Calculated properties

* KNi2CoO6 (C2/c): r2SCAN+U conventional cell volume 513.2 Å³, number of atoms in the cell 40